Simulation summary

* β-Al₀.₂₅Ga₁.₇₅O₃/β-Al₀.₇₅Ga₁.₂₅O₃ heterojunction, pseudomorphic on β-Ga₂O₃(2̄01): a dielectric-dependent hybrid+SOC CBO (β-Al₀.₇₅Ga₁.₂₅O₃ relative to β-Al₀.₂₅Ga₁.₇₅O₃) 0.402 eV, calculated E_g(β-Al₀.₂₅Ga₁.₇₅O₃) 5.247 eV, calculated E_g(β-Al₀.₇₅Ga₁.₂₅O₃) 5.731 eV
* Mg₄HgSe₂Te₃ (R3m): r2SCAN formation enthalpy -1.00 eV per atom